Computed values

Calculations on BiSb3S4O4 (Amm2) with DFT-HSE06 yield a conventional cell volume (24 atoms) of 425.5 Å³. Calculations on Zr6FeSn2 (No. 189) with DFT-r2SCAN yield a conventional cell volume of 194.2 Å³ and a number of formula units Z of 1. Calculations on Sn2HgBi2 (No. 139) with DFT-PBEsol yield a conventional cell volume of 333.7 Å³, a number of formula units Z of 2 and a volume per atom of 33.37 Å³. Calculations on Ta3VS10 (Cm) with DFT-PBEsol yield a conventional cell volume (Z = 2) of 686.9 Å³ and a volume per atom of 24.53 Å³. With PBE+D3(BJ), we obtain for nevskite (bismuth monoselenide) a conventional cell volume of 348.3 Å³ and a number of formula units Z of 6. Calculations on K3Hg11 (No. 71) with DFT-r2SCAN yield a conventional cell volume of 824.9 Å³ and a number of atoms in the cell of 28. With DFT-PBEsol, we obtain for Pb3C2Ge (No. 44) a conventional cell volume of 267.2 Å³ and a number of formula units Z of 2. With PET-OMAD-S (machine-learned potential), we obtain for ScNbSi (Fmmm) a conventional cell volume (Z = 8) of 411.3 Å³. With PBE+U, we obtain for SmGd3Al4O12 (No. 6) a conventional cell volume of 214.0 Å³ and a number of atoms in the cell of 20. With DFT-PBE, we obtain for Ni2HgSn (P-3m1) a conventional cell volume of 216.3 Å³ and a number of formula units Z of 3. With DFT-r2SCAN, we obtain for NaPt2PbSb (No. 129) a conventional cell volume of 236.5 Å³, a number of atoms in the cell of 10 and a volume per atom of 23.65 Å³. Calculations on Bi13O20 (No. 195) with r2SCAN+rVV10 yield a conventional cell volume (66 atoms) of 1072 Å³ and a volume per atom of 16.25 Å³. Calculations on CsInSBr2 (No. 26) with r2SCAN+rVV10 yield a conventional cell volume of 343.7 Å³, a number of atoms in the cell of 10 and a volume per atom of 34.37 Å³. Calculations on BeCdSi2As4 (I-4) with MACE-MPA-0 (machine-learned potential) yield a conventional cell volume of 354.6 Å³ and a number of formula units Z of 2. With DFT-r2SCAN, we obtain for Ni3PdAl4 (No. 146) a conventional cell volume (hexagonal axes) of 303.2 Å³ and a number of formula units Z of 3. Calculations on Ti2AlN MAX phase with OFR2 yield a conventional cell volume (8 atoms) of 103.4 Å³.